DFT results

formula, theory, remark, result
YNi2 (110) (Fd-3m) deposited on Ti3AlC (110) (Pm-3m), r²SCAN+rVV10, -, W_sep 4.30 J m-2; shortest film–substrate distance 2.51 Å; Φ(YNi2) − Φ(Ti3AlC) 0.724 eV
Fe(110) on LiNbO3(11−20) (lithium niobate structure), r²SCAN+rVV10, this method failed a lab check: a work of adhesion's change between two substrates, "W_sep 1.86 J m-2; effective work of adhesion min(W_sep, 2γ_metal) 1.86 J m-2; Young–Dupré contact angle 110 degrees"
Au (100) (Fm-3m) deposited on Ga2Se3 (010) (Cc), r²SCAN+rVV10, this method failed a lab check: work of separation, W_sep 0.987 J m-2
TaAs2 (10-1) (C2/m) deposited on CuTe (001) (Pmmn), r²SCAN+rVV10, -, W_sep 0.297 J m-2; shortest film–substrate distance 3.36 Å; Φ(TaAs2) − Φ(CuTe) 0.552 eV
P4/mmm NbIr(101) on R-3m PdCoO2(0001), r²SCAN+rVV10, -, W_sep 5.62 J m-2; shortest film–substrate distance 2.69 Å; Φ(NbIr) − Φ(PdCoO2) -0.06 eV
LiF (100) (Fm-3m) deposited on Ga2AsP (001) (P-4m2) [zincblende (100)], r²SCAN+rVV10, -, W_sep 0.382 J m-2; shortest film–substrate distance 2.22 Å; dipole-induced potential shift at the interface -1.44 eV
YF3 (010) (Pnma) deposited on PbBrF (001) (P4/nmm), r²SCAN+rVV10, -, W_sep 0.287 J m-2; shortest film–substrate distance 2.90 Å; dipole-induced potential shift at the interface -0.0986 eV
InSe (0001) (R3m) deposited on Ho2O3 (110) (Ia-3), r²SCAN+rVV10, -, W_sep 0.406 J m-2; shortest film–substrate distance 2.94 Å; dipole-induced potential shift at the interface 0.261 eV
MnIr (110) (P4/mmm) deposited on Th (110) (Fm-3m), r²SCAN+rVV10, -, W_sep 3.54 J m-2; shortest film–substrate distance 2.65 Å; Φ(MnIr) − Φ(Th) 1.76 eV
YB6 (111) (Pm-3m) deposited on Na3P (10-10) (P63/mmc), r²SCAN+rVV10, this method failed a lab check: work of separation, W_sep 0.863 J m-2
Bi2Se3 (0001) (R-3m) deposited on Ge4As2Te7 (0001) (R-3m), r²SCAN+rVV10, -, W_sep 0.33 J m-2; shortest film–substrate distance 3.74 Å
Al4C3 (0001) (R-3m) deposited on GeSb2Te4 (0001) (R-3m), r²SCAN+rVV10, -, W_sep 0.390 J m-2; shortest film–substrate distance 3.18 Å; dipole-induced potential shift at the interface -0.673 eV
P63/mmc Ti(10-11) on P-6m2 LiPd(10-11), r²SCAN+rVV10, -, W_sep 3.24 J m-2; shortest film–substrate distance 2.42 Å; Φ(Ti) − Φ(LiPd) 0.229 eV
Ca (110) (Fm-3m) deposited on ThTe (110) (Pm-3m), r²SCAN+rVV10, -, W_sep 1.37 J m-2; shortest film–substrate distance 3.22 Å; Φ(Ca) − Φ(ThTe) 0.33 eV
P6/mmm FeSn(0001) on P-3m1 CaI2(0001), r²SCAN+rVV10, this method failed a lab check: work of separation, W_sep 0.234 J m-2
In (101) (I4/mmm) deposited on Ag (111) (Fm-3m), r²SCAN+rVV10, -, W_sep 1.55 J m-2; shortest film–substrate distance 2.74 Å; Φ(In) − Φ(Ag) -0.487 eV
Co2Si (100) (Pnma) deposited on SnTe (100) (Fm-3m), r²SCAN+rVV10, this method failed a lab check: work of separation, W_sep 2.53 J m-2
Pm-3m TiIr3(110) on R-3c Ni3C(10-14), r²SCAN+rVV10, -, W_sep 4.90 J m-2; shortest film–substrate distance 2.01 Å; Φ(TiIr3) − Φ(Ni3C) -0.03 eV
"Pna21 CdP2(010) on P21/c TaON(100), fit 2", r²SCAN+rVV10, -, W_sep 0.495 J m-2; shortest film–substrate distance 2.35 Å; dipole-induced potential shift at the interface -0.783 eV
YNiBi (110) (F-43m) deposited on La2Hf2O7 (110) (Fd-3m), r²SCAN+rVV10, -, W_sep 0.866 J m-2; shortest film–substrate distance 1.95 Å; dipole-induced potential shift at the interface 1.68 eV
VB (111) (Cmcm) deposited on HfSi (210) (Pnma), r²SCAN+rVV10, -, W_sep 3.46 J m-2; shortest film–substrate distance 2.06 Å; Φ(VB) − Φ(HfSi) 0.53 eV
NiO (100) (Fm-3m) deposited on SrHfO3 (010) (Pnma), r²SCAN+rVV10, -, W_sep 2.29 J m-2; shortest film–substrate distance 2.09 Å; dipole-induced potential shift at the interface 0.33 eV
W (110) on an ε-TaN-structured TaN (10−11) substrate, r²SCAN+rVV10, -, "W_sep 4.20 J m-2; effective work of adhesion min(W_sep, 2γ_metal) 4.20 J m-2; Young–Dupré contact angle 85.8 degrees; interfacial distance 1.48 Å"
Fe (110) on a Sc2Si2O7 (111) substrate, r²SCAN+rVV10, this method failed a lab check: a work of adhesion's change between two substrates, "W_sep 1.34 J m-2; effective work of adhesion min(W_sep, 2γ_metal) 1.34 J m-2; Young–Dupré contact angle 122 degrees"
InN (0001)A (P63mc) deposited on Rb2TeCl6 (111) (Fm-3m), r²SCAN+rVV10, -, W_sep 0.646 J m-2; shortest film–substrate distance 1.75 Å; dipole-induced potential shift at the interface -0.408 eV
InSe (0001) (R3m) deposited on La3TaO7 (110) (Cmcm), r²SCAN+rVV10, -, W_sep 0.29 J m-2; shortest film–substrate distance 2.97 Å; dipole-induced potential shift at the interface 0.26 eV
Ti3Al (0001) (P63/mmc) deposited on InF3 (01-12) (R-3c), r²SCAN+rVV10, this method failed a lab check: work of separation, W_sep 2.92 J m-2
CdS (10-10) (P63mc) deposited on As2Te3 (100) (C2/m), r²SCAN+rVV10, -, W_sep 0.253 J m-2; shortest film–substrate distance 3.09 Å; dipole-induced potential shift at the interface 0.686 eV
Sn (100) (I41/amd) deposited on NiSi2 (111) (Fm-3m), r²SCAN+rVV10, -, W_sep 1.37 J m-2; shortest film–substrate distance 2.72 Å; Φ(Sn) − Φ(NiSi2) -0.465 eV
Pt3Sn (111) on a WO3 (001) substrate, r²SCAN+rVV10, this method failed a lab check: a work of adhesion's change between two substrates, "W_sep 0.570 J m-2; effective work of adhesion min(W_sep, 2γ_metal) 0.566 J m-2; Young–Dupré contact angle 132 degrees"
InS (100) (Pnnm) deposited on CaF2 (110) (Fm-3m), r²SCAN+rVV10, -, W_sep 0.20 J m-2; shortest film–substrate distance 3.02 Å; dipole-induced potential shift at the interface 0.39 eV
Pd4Se (100) (P-421c) deposited on OsAl2 (110) (I4/mmm), r²SCAN+rVV10, this method failed a lab check: work of separation, W_sep 3.77 J m-2